{"formula": "Ga7Sb5As2", "sg": "R3m, no. 160", "xc": "HSE06 hybrid DFT", "cell volume V (hexagonal axes) [Å³]": 1143, "number of atoms in the cell": 42}
{"formula": "FeBaF4", "sg": "Cmc21, no. 36", "xc": "r2SCAN+rVV10", "volume of the conventional unit cell [Å³]": 355.0, "number of atoms in the cell": 24}
{"formula": "SiSe", "sg": "Cmcm, no. 63", "xc": "vdW-DF-cx", "unit cell volume [Å³]": 193.4, "number of atoms in the cell": 8}
{"formula": "Mg2NbN3", "sg": "P21/c", "xc": "r2SCAN meta-GGA", "volume of the unit cell [Å³]": 505.0, "number of formula units Z": 8}
{"formula": "HfSr2GeO6", "sg": "Fm-3m, no. 225", "xc": "MACE-MPA-0 (machine-learned potential)", "cell volume [Å³]": 504.4, "number of formula units Z": 4}
{"formula": "AuCo2LiO4", "sg": "P-3m1, no. 164", "xc": "r2SCAN+U", "unit cell volume [Å³]": 75.68, "number of atoms in the cell": 8, "volume per atom [Å³]": 9.460}
{"formula": "Bi2OSe2", "sg": "P4/nmm, no. 129", "xc": "DFT (PBEsol)", "volume of the conventional unit cell (10 atoms) [Å³]": 236.4}
{"formula": "Au2CuAgIn4Te8", "sg": "Amm2", "xc": "PET-OMat-S+D3(BJ) (machine-learned potential)", "volume of the unit cell [Å³]": 1031, "number of formula units Z": 2, "volume per atom [Å³]": 32.21}
{"formula": "Zr2CN4", "sg": "P21/c, no. 14", "xc": "r2SCAN meta-GGA", "cell volume [Å³]": 164.2, "number of formula units Z": 2}
{"formula": "BiY4S2", "sg": "Cmcm, no. 63", "xc": "r2SCAN+rVV10", "volume of the unit cell (Z = 4) [Å³]": 699.4}
{"formula": "Pt5Al3", "sg": "Pbam", "xc": "PET-OMAD-S (machine-learned potential)", "volume of the unit cell [Å³]": 229.8, "number of formula units Z": 2}
{"formula": "Sr2SBr2", "sg": "P-3m1, no. 164", "xc": "optB86b-vdW", "unit cell volume [Å³]": 161.1, "number of formula units Z": 1}
{"formula": "GePb5C2", "sg": "R3m, no. 160", "xc": "DFT (PBEsol)", "conventional cell volume (hexagonal axes) [Å³]": 594.9, "number of formula units Z": 3}
{"formula": "Nb2O5", "sg": "I4/mmm, no. 139", "xc": "r2SCAN+rVV10", "unit cell volume (Z = 2) [Å³]": 262.7, "volume per atom [Å³]": 18.76}
{"formula": "ZnCdTe2", "sg": "P3m1, no. 156", "xc": "DFT (PBE)", "unit cell volume [Å³]": 130.3, "number of formula units Z": 1}
{"formula": "AlIn2Mg3P3Se2S", "sg": "Pmc21, no. 26", "xc": "r2SCAN+rVV10", "volume of the conventional unit cell [Å³]": 1161, "number of formula units Z": 4}